DFT results

When RbKNa2Se2 in P4mm is calculated with PBEsol+D3(BJ)-ATM, the lowest zone-center optical phonon frequency (negative if imaginary) is 71.09 cm⁻¹, the one-third of the trace of the high-frequency dielectric tensor is 4.003, the polarization-averaged long-wavelength refractive index is 2.001 and the linear birefringence (e-ray index minus o-ray index) is -0.005. We ran DFT-r2SCAN on Pd4B in C2/c and found that its imaginary dielectric function ε2 (interband only) at 0.5 eV is 81, its imaginary dielectric function ε2 (interband only) at 0.75 eV is 26, its imaginary dielectric function ε2 (interband only) at 1 eV is 28, its imaginary dielectric function ε2 (interband only) at 1.25 eV is 29, its imaginary dielectric function ε2 (interband only) at 1.5 eV is 23 and its imaginary dielectric function ε2 (interband only) at 2 eV is 16.